Simulation summary

crystal  space group  system  theory  result
CaTm2S4  Pnma, #62  at 600 K  DFT (r2SCAN)  cubic forces at classical thermal displacements percent of harmonic 25; four phonon percent of heat carrying phonons scattering 8; tunnelling percent of conductivity 13
FeNbTe3  P21/m, #11  scheme: MBD-FI, parts: layers  HSE06+TS (on r²SCAN+rVV10's structures)  exfoliation energy in HSE06+TS 29.8 meV/Å²